Computed values

Mn6 Ni1 Rh5 (Immm) by r2SCAN => Drude plasma energy ħΩ_p 4.14 eV, root mean square (RMS) electron velocity on the Fermi surface 3.92 ×10⁵ m/s, electrical resistivity times electron MFP 13.0 ×10⁻¹⁶ Ω m², minimum plasma frequency 3.98 eV, maximum plasma frequency 4.31 eV, resistivity–mean free path product along the best axis 12.2 ×10⁻¹⁶ Ω m²
K2PtCl4(111) (P4/mmm)/ThSiO4(110) (I4_1/amd) interface by r2SCAN+rVV10 => work of separation per unit area 0.389 J m⁻², minimum distance across the interface d$_{min}$ 2.59 Å, potential step due to the interface dipole -0.333 eV
Sb1 Ta1 (P4/nmm) by r2SCAN+rVV10 => Drude plasma energy ħΩ_p 3.64 eV, root mean square (RMS) electron velocity on the Fermi surface 6.26 ×10⁵ m/s, electrical resistivity times electron MFP 25.5 ×10⁻¹⁶ Ω m², minimum plasma frequency 3.07 eV, maximum plasma frequency 3.89 eV, resistivity–mean free path product along the best axis 22.2 ×10⁻¹⁶ Ω m²
As4 Ga5 P1 (I$\bar{4}$m2), +0.8% equibiaxial strain in (001) by r2SCAN => frequency of the lowest Γ-point optical mode (negative values denote imaginary frequencies) 65.35 cm-1
Ag2 B1 Ga1 S4(101) slab (I$\bar{4}$), terminated by S over B, from the bulk band edges by HSE06 => surface ionization potential 6.60 eV
DyOF (R-3m), at 600 K by r2SCAN => phonon frequency below which 50% of the heat is carried 71 cm-1, phonon frequency below which 90% of the heat is carried 208 cm-1
O3 S1 Zn4(100) slab (I$\bar{4}$2m), 7.2 Å thin film by HSE06 => theoretical lowest direct bandgap 1.195 eV
Cl6 Cr1 K1 Pb1 (P312) by r2SCAN+U+rVV10 => first-neighbor distance r(Cr–Cl) 2.37 Å, first-neighbor distance r(Pb–Cl) 2.87 Å, first-neighbor distance r(K–Cl) 3.09 Å
2H-YCuO$_2$ (P6$_3$/mmc), yttrium self-interstitial, at the chemical potential limit most favorable to the defect by r2SCAN with HSE06 band edges => formation energy at the VBM for charge state +3 0.98 eV, formation energy at the VBM for charge state +2 2.64 eV, formation energy at the VBM for charge state +1 4.67 eV, formation energy at the VBM for charge state 0 7.13 eV
Ca3 In3 Rh2 (P$\bar{6}$2m) by r2SCAN => enthalpy of formation -0.50 eV per atom
Lu2 O11 Ti4 (C2/c), zirconium substitutional on lutetium, at the chemical potential limit most favorable to the defect by r2SCAN with HSE06 band edges (remark: further charges may be stable) => formation energy at the VBM for charge state +1 -3.63 eV, formation energy at the VBM for charge state 0 0.52 eV
C$_{18}$H$_{16}$N$_2$O$_2$S$_2$ (P$\bar{1}$) by r2SCAN+rVV10 shifted to the HSE06 gap => long-wavelength refractive index 1.88, ion-clamped dielectric constant 3.53, refractive index at 589 nm 1.95, birefringence Δn at long wavelengths 0.257, birefringence value (Δn) at λ = 589 nm 0.289, V$_d$ 17
Au4 Ca3 La1 (Im$\bar{3}$m) by r2SCAN => Ca 3d partial density of states at the Fermi level per eV per Ca atom 0.53, La 5d partial density of states at the Fermi level per eV per La atom 1.17, La 4f partial density of states at the Fermi level per eV per La atom 0.18, Au 5d partial density of states at the Fermi level per eV per Au atom 0.063
Al1 Ba2 Se5 Y1 (P$\bar{1}$), selenium monovacancy, Wyckoff 2i, x = 0.01, y = 0.76, z = 0.51, growth conditions giving the defect its lowest formation energy by r2SCAN+rVV10 with HSE06 band edges (remark: further charges may be stable) => E$_{form}$ (E$_F$ at midgap) 1.15 eV
Au2 Ga13 (P$\bar{1}$) by r2SCAN => density of states at the Fermi energy 0.35 per eV per atom
Co2 Pt1 Ti1 (P4/mmm), -2.25% equibiaxial strain in (001) by r2SCAN (remark: doubtful) => frequency of the lowest Γ-point optical mode (negative values denote imaginary frequencies) 152.5 cm-1
Cd1 Sc1 Sn1 (Cmmm), Mössbauer hyperfine parameters of 119Sn by r2SCAN => tin isomer shift referenced to SnO$_2$ or CaSnO$_3$ 2.02 mm/s, Sn quadrupole splitting -1.80 mm/s, Sn-site V$_{zz}$ 20.9 ×10²¹ V/m², Sn-site field-gradient asymmetry parameter 0.46
Al3 Hf2 Zn1 (P6$_3$/mmc) by r2SCAN => enthalpy of formation -0.48 eV per atom
P6422 TaSi2(0001) on P-3m1 La2O2Se(0001) by r2SCAN+rVV10 => minimum distance across the interface d$_{min}$ 1.77 Å, potential step due to the interface dipole 1.80 eV
stannite Cu$_2$CdGeSe$_4$(001) slab by r2SCAN => surface formation energy 0.31 J m⁻²
Ba6 O2 Rh1 (C2/m) by r2SCAN+rVV10 (remark: metallic, and in good metals electrons carry most of the heat) => Pugh's ductility index (B/G) 1.75, longitudinal elastic wave velocity (v$_l$) 2.16 km/s, transverse sound velocity 1.23 km/s, mean sound velocity v$_m$ 1.37 km/s, T$_D$ 116 K, κ$_{min}$ 0.21 W m-1 K-1
Cu$_4$(NH$_3$)(CN$_2$)$_2$ (P6$_3$mc) by r2SCAN => V/N 10.7 Å^3/atom
Sc3CoSi3 (C2/m) by r2SCAN => n(Sc 3d) per atom summed over filled states 1.9, Sc 3d-band center vs. E$_F$ (occupied states) -1.90 eV, n(Co 3d) per atom summed over filled states 8.0, Co 3d-band center vs. E$_F$ (occupied states) -2.00 eV, n(Si 3p) per atom summed over filled states 3.2, Si 3p-band center vs. E$_F$ (occupied states) -3.16 eV
petříčekite (CuSe$_2$) by r2SCAN => interband ε$_2$ at 3 eV 9.0, interband ε$_2$ at 5 eV 6.8
LaNiPdSbAs (P4/nmm) by r2SCAN => absorption cross section per unit volume of a small sphere in water from 400 to 700 nm 16 μm²/μm³, absorption cross section per unit volume of a small sphere in water from 700 to 1350 nm 7.7 μm²/μm³
Ag1 Ba1 F1 Se1 (P4/nmm) by r2SCAN => modulus of elasticity in shear 24 GPa, modulus of elasticity 63 GPa
Bi1 Ir1 Mg2 (P4/mmm) by HSE06 => theoretical band gap with SOC 0.00 eV
CaHf2O5 (Cmcm) by r2SCAN => V/N 14.4 Å^3/atom
C$_{11}$H$_{15}$ClN$_2$O$_3$S (P$\bar{1}$) by r2SCAN+rVV10 => S-site V$_{zz}$ 2.40 ×10²¹ V/m², S-site field-gradient asymmetry parameter 0.32, magnitude of e²qQ/h at the S site 4.03 MHz, highest NQR transition frequency for S 2.05 MHz, Cl-site V$_{zz}$ 33.6 ×10²¹ V/m², Cl-site field-gradient asymmetry parameter 0.02
NbSe2Br2 (C2/m) by PET-OMAD-S+D3(BJ) (machine-learned potential) (remark: doubtful: it relaxed to a cell whose proportions differ from the given one's by over 8%) => frequency of the lowest Γ-point optical mode (negative values denote imaginary frequencies) 71.09 cm-1
Hg3 Pb1 Te4 (Pm$\bar{3}$m) by TM => V/N 28.9 Å^3/atom
Ag2InAlO2Se2 (P1) by r2SCAN => frequency of the lowest Γ-point optical mode (negative values denote imaginary frequencies) 37.66 cm-1